Simulation summary

[r²SCAN] ilmenite-type VCuO3 (space group #148): conduction-band effective mass = 2.60 m_0
[r2SCAN+rVV10] PdCu2K2Br6 (space group #12): DOS effective mass md* of the conduction band = 4.7 m_0, effective density of states in the conduction band at 300 K = 2.6e+20 cm^-3, spacing of the two lowest CBs = 2.87 eV, mh* = 3.5 m_0, density of states effective mass of holes = 4.3 m_0, valence band effective density of states Nv at 300 K = 2.2e+20 cm^-3